DFT results

crystal & space group & system & functional & remark & result \\
\hline
NbS3-I & P-1 & electrons & r2SCAN+SOC & The undoped crystal's own electrons and holes change the coefficient by 10 μV/K or more up to 10¹⁹ per cm³ at 600 K and up to 10²⁰ at 900 K, and the second set's often at heavier doping and lower temperature too. Those values hang on the gap, and on giving electrons and holes the same relaxation time. r2SCAN usually makes a gap too narrow. HSE06 gives these bands a gap of 1.09 eV & Seebeck coefficient (1e+18 cm⁻³ doping, 600 K) -327 uV/K; Seebeck coefficient (1e+19 cm⁻³ doping, 600 K) -386 uV/K; Seebeck coefficient (1e+20 cm⁻³ doping, 600 K) -226 uV/K; Seebeck coefficient (1e+21 cm⁻³ doping, 600 K) -83 uV/K \\
DyBi2O4I & P4/mmm & electrons & r2SCAN+SOC & - & Seebeck coefficient (1e+18 cm⁻³ doping, 600 K) -421 uV/K; Seebeck coefficient (1e+19 cm⁻³ doping, 600 K) -230 uV/K; Seebeck coefficient (1e+20 cm⁻³ doping, 600 K) -80 uV/K \\